Simulation summary

r2SCAN predicts that F8Li2RbSn (P-1) has an electron density of states mass of 8.9 m_e, an effective density of conduction states at 300 K of 6.7e+20 per cm³, a distance to the next conduction band of its spin of 3.46 eV, a distance to the conduction bottom of the other spin of 3.51 eV, a hole mass of 18 m_e and a hole density of states mass of 10 m_e.
r2SCAN predicts that Ba3SiO3(PO4)(OH) (C2) has an electron density of states mass of 0.82 m_e, an effective density of conduction states at 300 K of 1.9e+19 per cm³, a distance to the next conduction band of 0.23 eV, a hole mass of 3.9 m_e, a hole density of states mass of 5.3 m_e and an effective density of valence states at 300 K of 3.1e+20 per cm³.
r2SCAN+rVV10 predicts that C9H13N3O (P-1) has an electron density of states mass of 2.8 m_e, an effective density of conduction states at 300 K of 1.2e+20 per cm³, a distance to the next conduction band of 0.02 eV, a hole mass of 28 m_e, a hole density of states mass of 11 m_e and an effective density of valence states at 300 K of 8.8e+20 per cm³.
r2SCAN gives Bi2BrEuO4 (P4/mmm) an electron density of states mass of 11 m_e, an effective density of conduction states at 300 K of 8.8e+20 per cm³, a distance to the next conduction band of its spin of 0.85 eV, a hole mass of 5.6 m_e, a hole density of states mass of 5.7 m_e and an effective density of valence states at 300 K of 3.4e+20 per cm³.
r2SCAN+rVV10 gives AcClTl (R-3m) an electron density of states mass of 0.57 m_e, an effective density of conduction states at 300 K of 1.1e+19 per cm³, a distance to the next conduction band of 0.55 eV, a hole mass of 2.0 m_e, a hole density of states mass of 3.6 m_e and an effective density of valence states at 300 K of 1.7e+20 per cm³.
r2SCAN+U predicts that AcMo(PO4)2 (P-3) has an electron density of states mass of 9.0 m_e, an effective density of conduction states at 300 K of 6.8e+20 per cm³, a distance to the next conduction band of its spin of 0.04 eV, a distance to the conduction bottom of the other spin of 0.32 eV, a hole mass of 4.4 m_e and a hole density of states mass of 5.7 m_e.
r2SCAN+U predicts that AcMn2SnO6 (P1) has an electron density of states mass of 7.5 m_e, an effective density of conduction states at 300 K of 5.1e+20 per cm³, a distance to the next conduction band of its spin of 1.40 eV, a hole mass of 6.9 m_e, a hole density of states mass of 9.1 m_e and an effective density of valence states at 300 K of 6.9e+20 per cm³.
r2SCAN gives F6NbSn (C2/m) an electron density of states mass of 3.4 m_e, an effective density of conduction states at 300 K of 1.6e+20 per cm³, a distance to the next conduction band of its spin of 0.02 eV, a distance to the conduction bottom of the other spin of 0.41 eV, a hole mass of 5.7 m_e and a hole density of states mass of 3.2 m_e.
r2SCAN gives LiSr3IrO6 (C2/c) an electron density of states mass of 11 m_e, an effective density of conduction states at 300 K of 9e+20 per cm³, a distance to the next conduction band of its spin of 0.00 eV, a hole mass of 13 m_e, a hole density of states mass of 15 m_e and an effective density of valence states at 300 K of 1.4e+21 per cm³.
r2SCAN gives AlNa2O6Rh2 (C2/m) an electron density of states mass of 19 m_e, an effective density of conduction states at 300 K of 2.2e+21 per cm³, a distance to the next conduction band of its spin of 1.45 eV, a hole mass of 20 m_e, a hole density of states mass of 23 m_e and an effective density of valence states at 300 K of 2.7e+21 per cm³.
r2SCAN gives CdZn2F6 (C2/m) an electron density of states mass of 0.47 m_e, an effective density of conduction states at 300 K of 8.2e+18 per cm³, a distance to the next conduction band of 3.93 eV, a hole mass of 3.6 m_e, a hole density of states mass of 10 m_e and an effective density of valence states at 300 K of 8.5e+20 per cm³.
r2SCAN+rVV10 gives RbS3YZn (Cmcm) an electron density of states mass of 0.86 m_e, an effective density of conduction states at 300 K of 2e+19 per cm³, a distance to the next conduction band of 0.27 eV, a hole mass of 0.93 m_e, a hole density of states mass of 1.5 m_e and an effective density of valence states at 300 K of 4.8e+19 per cm³.
r2SCAN+rVV10 predicts that CeRb3Sc2Te6 (C2/m) has an electron density of states mass of 1.4 m_e, an effective density of conduction states at 300 K of 4.2e+19 per cm³, a distance to the next conduction band of its spin of 0.02 eV, a distance to the conduction bottom of the other spin of 0.04 eV, a hole density of states mass of 19 m_e and an effective density of valence states at 300 K of 2e+21 per cm³.
r2SCAN+U gives F8Fe2Pb (I-42m) an electron density of states mass of 26 m_e, an effective density of conduction states at 300 K of 3.2e+21 per cm³, a distance to the next conduction band of its spin of 0.00 eV, a hole mass of 2.4 m_e, a hole density of states mass of 8.9 m_e and an effective density of valence states at 300 K of 6.6e+20 per cm³.
r2SCAN+rVV10 gives Cl2I2MgRb2 (I4/mmm) an electron density of states mass of 0.44 m_e, an effective density of conduction states at 300 K of 7.2e+18 per cm³, a distance to the next conduction band of 1.26 eV, a hole mass of 2.2 m_e, a hole density of states mass of 3.3 m_e and an effective density of valence states at 300 K of 1.5e+20 per cm³.
r2SCAN gives Ag2F2GeO2 (C2/m) an electron density of states mass of 0.35 m_e, an effective density of conduction states at 300 K of 5.1e+18 per cm³, a distance to the next conduction band of 4.20 eV, a hole mass of 4.3 m_e, a hole density of states mass of 13 m_e and an effective density of valence states at 300 K of 1.2e+21 per cm³.
r2SCAN+rVV10 gives C12H15ClO3 (P-1) an electron density of states mass of 11 m_e, an effective density of conduction states at 300 K of 8.6e+20 per cm³, a distance to the next conduction band of 0.28 eV, a hole mass of 26 m_e, a hole density of states mass of 15 m_e and an effective density of valence states at 300 K of 1.5e+21 per cm³.
r2SCAN+rVV10 predicts that AgCuZnSiTe4 (I-4) has an electron density of states mass of 0.22 m_e, an effective density of conduction states at 300 K of 2.5e+18 per cm³, a distance to the next conduction band of 0.90 eV, a hole mass of 0.43 m_e, a hole density of states mass of 0.95 m_e and an effective density of valence states at 300 K of 2.3e+19 per cm³.
r2SCAN predicts that NbRh2Sn2Ta (Pm) has an electron density of states mass of 0.39 m_e, an effective density of conduction states at 300 K of 6.1e+18 per cm³, a distance to the next conduction band of 0.06 eV, a hole mass of 0.88 m_e, a hole density of states mass of 3.6 m_e and an effective density of valence states at 300 K of 1.7e+20 per cm³.
r2SCAN+U gives F2Li3MnO2 (Cmmm) an electron density of states mass of 13 m_e, an effective density of conduction states at 300 K of 1.2e+21 per cm³, a distance to the next conduction band of its spin of 1.41 eV, a hole mass of 6.0 m_e, a hole density of states mass of 11 m_e and an effective density of valence states at 300 K of 9e+20 per cm³.
r2SCAN+U+rVV10 predicts that Cl5CoHgTl (C2/c) has an electron density of states mass of 2.9 m_e, an effective density of conduction states at 300 K of 1.2e+20 per cm³, a distance to the next conduction band of its spin of 0.01 eV, a hole mass of 4.5 m_e, a hole density of states mass of 4.8 m_e and an effective density of valence states at 300 K of 2.6e+20 per cm³.
r2SCAN+rVV10 gives CsLuP2Se7 (C2) an electron density of states mass of 0.71 m_e, an effective density of conduction states at 300 K of 1.5e+19 per cm³, a distance to the next conduction band of 0.64 eV, a hole mass of 2.0 m_e, a hole density of states mass of 1.9 m_e and an effective density of valence states at 300 K of 6.7e+19 per cm³.
r2SCAN+rVV10 gives Br2Cs2I2Pb (I4/mmm) an electron density of states mass of 0.74 m_e, an effective density of conduction states at 300 K of 1.6e+19 per cm³, a distance to the next conduction band of 0.00 eV, a hole mass of 0.38 m_e, a hole density of states mass of 1.0 m_e and an effective density of valence states at 300 K of 2.6e+19 per cm³.
r2SCAN predicts that lead titanium oxide (R-3) has an electron density of states mass of 4.4 m_e, an effective density of conduction states at 300 K of 2.3e+20 per cm³, a distance to the next conduction band of 0.16 eV, a hole mass of 0.62 m_e, a hole density of states mass of 0.61 m_e and an effective density of valence states at 300 K of 1.2e+19 per cm³.
r2SCAN+rVV10 predicts that C12H14I6N2 (P-1) has an electron density of states mass of 6.2 m_e, an effective density of conduction states at 300 K of 3.8e+20 per cm³, a distance to the next conduction band of 0.37 eV, a hole mass of 2.8 m_e, a hole density of states mass of 2.9 m_e and an effective density of valence states at 300 K of 1.2e+20 per cm³.
r2SCAN gives Ta2Ir2AlSb (I-42d) an electron density of states mass of 0.46 m_e, an effective density of conduction states at 300 K of 7.8e+18 per cm³, a distance to the next conduction band of 0.00 eV, a hole mass of 0.67 m_e, a hole density of states mass of 1.1 m_e and an effective density of valence states at 300 K of 3.1e+19 per cm³.
r2SCAN+rVV10 predicts that AgBrClNa (P-6m2) has an electron density of states mass of 0.31 m_e, an effective density of conduction states at 300 K of 4.2e+18 per cm³, a distance to the next conduction band of 3.06 eV, a hole mass of 1.0 m_e, a hole density of states mass of 3.1 m_e and an effective density of valence states at 300 K of 1.4e+20 per cm³.
r2SCAN predicts that BaTiF6 (R-3) has an electron density of states mass of 39 m_e, an effective density of conduction states at 300 K of 6.1e+21 per cm³, a distance to the next conduction band of 0.00 eV, a hole mass of 9.8 m_e, a hole density of states mass of 29 m_e and an effective density of valence states at 300 K of 3.9e+21 per cm³.
r2SCAN gives ClErO4Sb2 (P4/mmm) an electron density of states mass of 0.29 m_e, an effective density of conduction states at 300 K of 3.9e+18 per cm³, a distance to the next conduction band of 2.06 eV, a hole mass of 0.82 m_e, a hole density of states mass of 1.4 m_e and an effective density of valence states at 300 K of 4.4e+19 per cm³.
r2SCAN+rVV10 predicts that HgIBr (Cmc21) has an electron density of states mass of 0.41 m_e, an effective density of conduction states at 300 K of 6.7e+18 per cm³, a distance to the next conduction band of 0.98 eV, a hole mass of 1.6 m_e, a hole density of states mass of 3.1 m_e and an effective density of valence states at 300 K of 1.4e+20 per cm³.
r2SCAN+rVV10 predicts that C8H6BrCl3O (P-1) has an electron density of states mass of 2.5 m_e, an effective density of conduction states at 300 K of 9.9e+19 per cm³, a distance to the next conduction band of 0.07 eV, a hole mass of 5.7 m_e, a hole density of states mass of 6.1 m_e and an effective density of valence states at 300 K of 3.8e+20 per cm³.
r2SCAN gives magnesium thioindate (P4122) an electron density of states mass of 0.17 m_e, an effective density of conduction states at 300 K of 1.7e+18 per cm³, a distance to the next conduction band of 0.34 eV, a hole mass of 1.2 m_e, a hole density of states mass of 3.0 m_e and an effective density of valence states at 300 K of 1.3e+20 per cm³.